Calculated properties

B3LYP run on chalcopyrite lithium aluminum telluride finished: cell volume = 498.2 Å³, number of formula units Z = 4
DFT-r2SCAN run on MgBeO2 (space group P-4m2) finished: cell volume (Z = 1) = 36.68 Å³
PBEsol+U run on LuCuO2 (space group P63/mmc) finished: cell volume = 115.8 Å³, number of atoms in the cell = 8
DFT-r2SCAN run on CsCo₈Ni₁₂N₄ (cesium cobalt nickel nitride) (space group No. 123) finished: cell volume (25 atoms) = 342.0 Å³